| Compound | Symmetry | System | Theory | Remark | Result | measured |
|---|---|---|---|---|---|---|
| ordered W₀.₅Mo₀.₅ | Cmm2 | - | GGA-PBEsol | - | mean atomic volume 16 Å^3/atom | - |
| iron tetrafluoride (FeF₄) | P2₁/c | at 300 K | r2SCAN+U+rVV10 | - | lattice heat conductivity 2.8 W/mK; lattice thermal conductivity without isotope scattering 2.8 W/mK; lattice thermal conductivity of a polycrystal with 100 nm grains 2.5 W/mK; thermal diffusivity of the lattice 1.0 mm²/s; isochoric heat capacity per unit volume 2.82 MJ/(m³ K); anharmonic phonon line width in % of frequency (heat-capacity-weighted average) 4.2 | - |
| TiCuIn | Cmcm | - | r2SCAN meta-GGA | - | elastic constant C11 184 GPa; elastic constant C12 90.7 GPa; elastic constant C13 47.9 GPa; elastic constant C22 148 GPa; elastic constant C23 95.1 GPa; elastic constant C33 186 GPa | - |
| Sr₃Al₂TiO₈ | P-3m1 | - | r2SCAN meta-GGA | - | electron effective mass in the ab plane 3.6 m_e; electron effective mass along [001] 47 m_e | - |
| L21 Co₂MnGa | - | - | PET-OMat-S (machine-learned potential) | - | lowest optical-branch frequency at the BZ center (negative for an imaginary mode) 224.8 cm-1 | - |
| TaReSi | Ima2 | - | r2SCAN meta-GGA | - | plasma frequency 1.76 eV; root-mean-square Fermi velocity 2.76 ×10⁵ m/s; resistivity–mean free path product (ρλ) 49.1 ×10⁻¹⁶ Ω m²; lowest Drude plasma frequency 1.48 eV; plasma frequency along the direction where it is highest 1.90 eV; resistivity scaling figure of merit ρλ for the best axis 40.5 ×10⁻¹⁶ Ω m² | - |
| bismuthinite (bismuth(III) sulfide) | - | - | vdW-DF3-opt2 | without LO-TO splitting | highest-frequency Γ mode without LO–TO splitting 286 cm-1 | - |
| Co₃PaO₆ | P-1 | - | HSE06 hybrid DFT | - | theoretical E_gap 2.3 eV | - |
| Sc6N5 | C2/m | (10-1) surface, ending in Sc over Sc4N5 | r2SCAN meta-GGA | - | work function Φ 2.5 eV | - |
| SrZr₂O₅ | P6₃ | - | r2SCAN meta-GGA | - | net magnetization 0.0 μB/atom | - |
| TiWRuCo₃ | R3m | - | MACE-MPA-0 (machine-learned potential) | without LO-TO splitting | highest-frequency Γ mode without LO–TO splitting 356 cm-1 | - |
| Ca₂AgSbO₆ | P2₁/m | - | r2SCAN meta-GGA | - | energy above the convex hull 51 meV per atom; cohesive energy E_c 4.62 eV per atom; ρ 5.27 g cm⁻³; SOC-corrected formation energy -1.955 eV per atom | - |
| W₂Re₄Ir | Cmcm | - | r2SCAN meta-GGA | - | net magnetization 0.0 μB/atom | - |
| Mn₂GaAlSi₂ | P4mm | - | HSEsol | - | theoretical direct band gap 2.02 eV; theoretical band gap in the presence of spin-orbit coupling 1.53 eV; signed distance to the hull of all other phases (positive above) 126 meV per atom | - |
| CsPbCl₅ | Immm | - | r2SCAN+rVV10 | - | energy above the convex hull 81 meV per atom; cohesive energy E_c 2.84 eV per atom; ρ 3.95 g cm⁻³; SOC-corrected formation energy -1.317 eV per atom | - |
| Rb2Si2O5 | C2/c | - | GGA-PBEsol | - | heat of formation -2.6 eV per atom | Rb2Si2O5 (phase not stated): formation enthalpy = -2.8307 eV/atom (298 K) |
| SrLa₄ON₄ | I4/m | - | r2SCAN + spin-orbit coupling | The undoped crystal's own electrons and holes change the coefficient by 10 μV/K or more up to 10¹⁸ per cm³ at 600 K and up to 10¹⁹ at 900 K, and the second set's often at heavier doping and lower temperature too. Those values, of which some even have their sign reversed, hang on the gap, and on giving electrons and holes the same relaxation time. r2SCAN usually makes a gap too narrow. HSE06 gives these bands a gap of 1.31 eV | thermoelectric power of the undoped crystal at 600 K -277 uV/K; thermoelectric power of the undoped crystal at 900 K -218 uV/K | - |
| germania (GeO₂) | Ima2 | - | r2SCAN meta-GGA | - | modulus of rigidity (G) 15.7 GPa; Young's modulus 39.8 GPa; Poisson's coefficient ν 0.27; ρ 3.01 g cm⁻³; bulk modulus −V(∂P/∂V) 20.7 GPa; universal anisotropy index (5G_V/G_R + K_V/K_R − 6) 2.9 | GeO2 (amorphous): shear modulus = 18 GPa, Poisson's ratio = 0.192, bulk modulus = 23.9 GPa; GeO2 (amorphous, glass): Young's modulus = 43.3 GPa; GeO2 (rutile, P42/mnm): density = 6.2777 g/cm³ (298 K, X-ray density) |
| Ca₃Zn₂Si₄ | C2/m | - | r2SCAN meta-GGA | - | elastic constant C11 108 GPa; elastic constant C12 35.5 GPa; elastic constant C13 37.2 GPa; elastic constant C22 150 GPa; elastic constant C23 41.6 GPa; elastic constant C33 130 GPa | - |
| Zr4GaP | P4/mcc | - | r2SCAN with the coupling to phonons | - | electronic heat capacity coefficient calculated with r2SCAN, after any correction for spin-orbit interaction 10.60 mJ/(mol K²) | - |
| PtCdAg₂ | P-6m2 | - | GGA-PBEsol | - | lowest optical-branch frequency at the BZ center (negative for an imaginary mode) 43.86 cm-1; 300 K lattice-scattering resistivity along c 8.177 uOhm cm; mean free path of electrons at 300 K 20.68 nm | - |
| ULMOF-2 (dilithium biphenyldicarboxylate) | - | - | r2SCAN+rVV10 | - | CBM effective mass 3.30 m_e | - |
| Cr₀.₅Fe₀.₅B₄ | Pnnm | disordered solid solution | r2SCAN meta-GGA | - | average Cr–B nearest-neighbor distance 2.15 Å; average Fe–B nearest-neighbor distance 2.15 Å | - |
| La6Ge2Te3Se | C2/m | (001) surface, ending in half a plane of Se over La | r2SCAN+rVV10 | - | work function Φ 3.3 eV | - |
| Cr5Rh6Pd | Immm | - | r2SCAN meta-GGA | - | mean atomic volume 14 Å^3/atom | - |
| Na₆VI₈ | Fm-3m | - | r2SCAN+U+rVV10 | - | Na-site V_zz 0.142 ×10²¹ V/m²; Na quadrupolar asymmetry parameter η_Q 0.58; absolute value of the nuclear quadrupole coupling constant of sodium 0.357 MHz; highest Na NQR frequency 0.188 MHz; V-site V_zz 0.00 ×10²¹ V/m² | - |
| Ag₇TaS₆ | Cm | - | r2SCAN meta-GGA | - | energy above the convex hull 16 meV per atom; cohesive energy E_c 3.64 eV per atom; ρ 6.28 g cm⁻³; SOC-corrected formation energy -0.363 eV per atom | - |
| GaAlAsSb | Pmm2 | -2.4% biaxial strain in the (001) plane | GGA-PBEsol | - | elastic strain energy 9.296 meV per atom; average in-plane normal stress (+ tensile, − compressive) -2.473 GPa | - |
| β-Si3N4 | P63/m | Ge on Si's site next to interstitial O | HSE06 hybrid DFT | shallow levels aren't counted | maximum stable charge 0 e | - |
| Ti4PtZn3 | Pmma | - | r2SCAN meta-GGA | - | DOS at the Fermi level 0.61 per eV per atom | - |
| amorphous CaTiO3 on 4H-SiC | - | - | r2SCAN with hybrid band edges | a learned potential made the glass | valence-band offset ΔE_v (hole barrier) 2.74 eV | - |
| BaAu₂SiSe₃S | P1 | - | r2SCAN+rVV10 | - | electron effective mass for density of states calculations 0.29 m_e; effective density of states at the conduction band edge at 300 K 3.9e+18 cm⁻³; gap to the next-higher conduction band 1.76 eV; hole effective mass 0.44 m_e; hole DOS mass m_dh 0.57 m_e; effective density of states at the valence band edge at 300 K 1.1e+19 cm⁻³ | - |